Calculated properties

LAK gives A15 V3Ir (No. 223) a volume of the conventional unit cell (Z = 2) of 110.4 Å³. PET-MAD-S 1.6 (machine-learned potential) predicts that ScRu2P2 (No. 139) has a volume of the conventional unit cell of 146.2 Å³, a number of atoms in the cell of 10 and a volume per atom of 14.62 Å³.